| compound | symmetry | system | theory | mean nearest-neighbor separation [angstrom] | d_min(Bi–first shell) [angstrom] | first-shell Bi bond distance (max.) [angstrom] |
|---|---|---|---|---|---|---|
| HfZrPt2AlBi | I-4 | +2% strain along [001], no Poisson relaxation | DFT (r2SCAN) | 2.684 | 2.833 | 3.300 |